Computed values

Ir<sub>3</sub>Hf<sub>5</sub> [P6<sub>1</sub>22] / r2SCAN / theoretical E<sub>g</sub>^SOC 0.00 eV
Y4BiSb2Se [P2/m] / r²SCAN+rVV10 / imaginary part of the interband dielectric function at 0.5 eV 2.3 / imaginary part of the interband dielectric function at 0.75 eV 0.85 / imaginary part of the interband dielectric function at 1 eV 2.1 / imaginary part of the interband dielectric function at 1.25 eV 4.6 / imaginary part of the interband dielectric function at 1.5 eV 6.2 / imaginary part of the interband dielectric function at 2 eV 8.5
ZnGaInO<sub>4</sub> [P2/m], complex of an Al dopant on a Zn site and a Zn-site vacancy, ordered alloy structure / HSE06 (remark: the host may rearrange around Al_Zn–v_Zn(+2); a lower state of Al_Zn–v_Zn(+2) may be missing) / (+2/-1) thermodynamic transition level above the valence band edge 0.94 eV / (+2/-1) thermodynamic transition level below the conduction band edge 2.05 eV
Ni3Cr2Te4 [P42/m] / r2SCAN / magnetic moment per atom 0.00 μB per atom